Ag₂HgGeTe₃S (Cm, monoclinic) by r2SCAN with spin–orbit coupling (remark: The undoped crystal's own electrons and holes change the coefficient by 10 μV/K or more up to 10¹⁹ per cm³ at 600 K and up to 10²⁰ at 900 K, and the second set's often at heavier doping and lower temperature too. Those values, of which some even have their sign reversed, hang on the gap, and on giving electrons and holes the same relaxation time. r2SCAN usually makes a gap too narrow. HSE06 gives these bands a gap of 0.62 eV) → undoped electrical conductivity over relaxation time at room temperature 0.0048 ×10¹⁸ per Ω m s, undoped electrical conductivity over relaxation time at 600 K 0.22 ×10¹⁸ per Ω m s, undoped electrical conductivity over relaxation time at 900 K 1.2 ×10¹⁸ per Ω m s
AgMgAsO4 (I-4), Mg on As's site, in equilibrium with the phases into which the crystal would decompose by r2SCAN with HSE06 band edges (remark: further charges may be stable) → formation energy for E_F in the middle of the band gap 6.21 eV